Computed values

Calculations on monoclinic CaSn2F6 (P21/c) with r2SCAN+rVV10 yield a calculated band gap of 3.61 eV.
With r2SCAN+rVV10 with HSE06 band edges, we obtain for As substituting for Se in orthorhombic SiSe2 (Ibam) a unpaired electrons (charge +1) of 0.00, a unpaired electrons (charge 0) of 1 and a unpaired electrons (charge -1) of 0.00.
Calculations on orthorhombic Ca5Ge2P6 (Pbam) with DFT (r2SCAN) yield a field gradient Vzz (Ge) of -5.03 ×10²¹ V/m², a field gradient's asymmetry (Ge) of 0.26, a quadrupole coupling size (Ge) of 23.8 MHz and a highest NQR line (Ge) of 3.95 MHz.
Calculations on Ag4Bi2O5 (Pnna) with hybrid DFT (HSE06) yield a calculated least direct gap of 2.91 eV.
Calculations on CuNbO3 (C2/m) with DFT (r2SCAN) yield a density of 4.93 g/cm³, an energy above competing phases of 32 meV/atom and a cohesive energy of 5.91 eV/atom.
Calculations on tetragonal Ra4CaCl10 (I4/m) with r2SCAN+rVV10 yield a mean Bader charge (Ra) of 1.66 e, a mean Bader charge (Ca) of 1.67 e and a mean Bader charge (Cl) of -0.83 e.
Calculations on amorphous As37Sb29Se28S6 with r2SCAN with HSE06's shift (remark: a learned potential made the glass; this method failed a lab check: Tauc gap, between like materials) yield a calculated Tauc gap of 0.867 eV.
With r2SCAN+rVV10, we obtain for hexagonal Hg3AsS4Cl (P63mc) a rms displacement at 298 K (Hg, c) of 0.201 Å, a rms displacement at 298 K (Hg, perpendicular to c) of 0.142 Å, a rms displacement at 298 K (As, c) of 0.128 Å, a rms displacement at 298 K (As, perpendicular to c) of 0.115 Å, a rms displacement at 298 K (S, c) of 0.143 Å and a rms displacement at 298 K (S, perpendicular to c) of 0.118 Å.